Na2InPuBr6 (R3) | r²SCAN+U | Vzz(In): 1.71 ×10²¹ V/m² | EFG asymmetry parameter η at the In site: 0.17 | magnitude of CQ(In): 31.9 MHz | highest In NQR frequency: 5.30 MHz
BaMgGa (Pnma) | DFT-r2SCAN | CIE L*: 77 | colour parameter a*: 2 | color parameter b*: -4 | CIELAB chroma: 4
MAX-phase Ti2AlN, dilute Ge dopant | DFT-r2SCAN (remark: it replaces Al) | solution energy E_sol at solute saturation: 0.21 eV | solute misfit volume: -2.2 Å³ per solute atom
K2PbCd2Te4 (C2/m) | DFT-r2SCAN | calculated energy band gap: 1.43 eV
Ba2YUS6 (P21/c) | r²SCAN+rVV10 | Vzz(Ba): -4.31 ×10²¹ V/m² | EFG asymmetry parameter η at the Ba site: 0.34 | magnitude of CQ(Ba): 24.6 MHz | highest Ba NQR frequency: 12.5 MHz | Vzz(Y): 0.97 ×10²¹ V/m² | EFG asymmetry parameter η at the Y site: 0.57
Zn2Mn(PO4)2 (P21/c), 600 K | r²SCAN+U | κL ∥ a (within one 100 nm grain): 1.3 W/m·K | κL along b in a single 100 nm grain: 1.1 W/m·K | intragranular κ_lat along the c axis (grain size 100 nm): 1.3 W/m·K
Tl2ThSnTe4 (P2/m) | DFT-HSE06 | calculated energy band gap: 1.12 eV
Ag2HgGeSeS3 (Cm) | evGW0 | calculated energy band gap: 1.21 eV
Ca2CuWO6 (P21/c) | DFT-HSE06 | calculated energy band gap: 2.87 eV
ZrVTe4 (C2/m) | DFT-HSE06 | calculated energy band gap: 0.00 eV
In2Ta2NbSe6 (R32) | DFT-r2SCAN | unscreened Drude plasma frequency ħω_p: 1.97 eV | minimum principal-axis bare plasma energy ħω_p,min: 0.54 eV | energy of the lowest plasmon mode: 0.67 eV | above-plasmon transparency window width: 0.43 eV | percentage of solar radiation absorbed by an opaque slab: 64 % | daylight transmittance of a 10 nm film: 43 %
C11H11NO3S (P-1) | DFT-HSE06 | calculated energy band gap: 4.49 eV
CsAg2F6 (R-3) | r²SCAN+SOC | valence-band spin-splitting energy: 0.00 meV | k-linear spin-splitting coefficient of the valence band: 0.00 eV Å | conduction band spin-splitting energy: 0.00 meV | coefficient α of the linear-in-k spin splitting in the conduction band: 0.00 eV Å
Ca4Ag (I-42d) | DFT-r2SCAN | number of electrons per f.u. not assigned to any atom: 0.74
Ca2IrIn8 (P4/mmm) | DFT-r2SCAN | second-order elastic constant C11: 105 GPa | second-order elastic constant C12: 30.5 GPa | second-order elastic constant C13: 38.0 GPa | second-order elastic constant C33: 88.1 GPa | second-order elastic constant C44: 35.5 GPa | second-order elastic constant C66: 29.4 GPa
ZnCrO3 (C2/c) | r²SCAN+U | second-order elastic constant C44: 91.0 GPa | second-order elastic constant C55: 44.5 GPa | second-order elastic constant C66: 30.5 GPa | second-order elastic constant C15: 13.0 GPa | second-order elastic constant C25: 27.1 GPa | second-order elastic constant C35: -10.7 GPa
Y2CuAu4Al3 (P-4m2) | DFT-r2SCAN | real part of the dielectric function at 633 nm: -11 | imaginary relative permittivity (2nk) at 633 nm: 9.3
rutile TiO2 (P42/mnm), Mn on Ti's site, in the growth that favours it most | r²SCAN with HSE06 band edges | formation energy E_f of the defect with charge +3 for a Fermi level at the top of the valence band: -0.36 eV | formation energy E_f of the defect with charge +2 for a Fermi level at the top of the valence band: 0.27 eV
NaCm(SeO4)2 (P-1) | DFT-r2SCAN | O 2p orbital occupancy per atom: 4.8 | centre of gravity of the occupied O 2p states with respect to the top of the valence band: -2.50 eV
RbLi2InF6 (R-3) | DFT-HSE06 | ΔHf: -2.89 eV/atom
CuIn11W12O48 (P1) | DFT-HSE06 | calculated energy band gap: 1.65 eV
Ca2AcSnN (P4/mmm) | r²SCAN+rVV10 | volume-normalized absorption cross section of a small nanosphere in water (400–700 nm): 9.9 μm²/μm³ | volume-normalized absorption cross section of a small nanosphere in water (700–1350 nm): 4.6 μm²/μm³
Ca2CI (P2/m) | r²SCAN+rVV10 | C–C nearest-neighbor distance: 1.32 angstrom | Ca–C nearest-neighbor distance: 2.37 angstrom | Ca–I nearest-neighbor distance: 3.20 angstrom
MnRh2Al (Fm-3m) | DFT-r2SCAN | calculated energy band gap: 0.00 eV
LiZnF3 (R3c) | DFT-r2SCAN | Vzz(Li): 0.047 ×10²¹ V/m² | EFG asymmetry parameter η at the Li site: 0.00 | magnitude of CQ(Li): 0.046 MHz | highest Li NQR frequency: 0.023 MHz | Vzz(Zn): 0.96 ×10²¹ V/m² | EFG asymmetry parameter η at the Zn site: 0.00
Rb6H5Cl (C2/m) | DFT-HSE06 | calculated energy band gap: 4.40 eV
RhSnSbO6 (Cmmm) | Boltzmann equation in r²SCAN | relative coherence contribution to the lattice thermal conductivity at 300 K (BTE, r2SCAN): 1.33 % | lattice thermal conductivity anisotropy ratio κ_max/κ_min at 300 K (BTE, r2SCAN): 1.60 | κ_lat along the lowest-conductivity axis (T = 300 K, r²SCAN): 27.1 W/m·K | mean phonon Γ/ω at 300 K (r2SCAN BTE): 0.58 % | lattice thermal conductivity (κxx + κyy + κzz)/3 at 300 K (r2SCAN, BTE): 34.70 W/m·K
CaMnSi2O6 (R-3), ε = -3% along [11-20], all other strain components zero | SevenNet-l3i5 (machine-learned potential) | E(ε) − E(0): 6.395 meV per atom | applied uniaxial stress (σ > 0 for tension): -5.224 GPa
Rb2LiCoF6 (Immm) | r²SCAN+U shifted to the HSE06 gap | long-wavelength refractive index: 1.54 | high-frequency relative permittivity: 2.37 | index of refraction at 589 nm: 1.56 | V-number: 40 | direct absorption onset at α = 1 μm⁻¹: 4.27 eV | calculated energy difference ΔE (absorption onset minus band gap): 0.21 eV
Na2La2AlV2O10 (I4/mmm) | DFT-r2SCAN | magnetic moment: 0.00 μ_B/atom
Nb2WFe (P4/mmm) | DFT-r2SCAN | DOS(EF) (with SOC): 0.71 per eV per atom | cohesive energy per atom with spin-orbit coupling (SOC): 6.19 eV/atom
La3Ni4Si4(013) slab (Immm), spin-restricted | DFT-r2SCAN | E_surf: 1.29 J m⁻²